Computed values

Ca3 N8 Ta3 V1 (R-3m, No. 166) by r²SCAN => unscreened free-electron (Drude) plasma energy 2.45 eV, lowest plasmon energy ħω_pl 13.81 eV, total solar absorptance of an opaque surface 71 %, T_lum (film thickness 10 nm) 59 %, average imaginary part of the interband relative permittivity (800–2500 nm) 4.4
Ga1 Pt2 Sb1 Zr2 (I-42d, No. 122), substitutional tin on the antimony site by r²SCAN with HSE06 band edges => E(0/-) - E_VBM 0.04 eV, E_CBM - E(0/-) 1.36 eV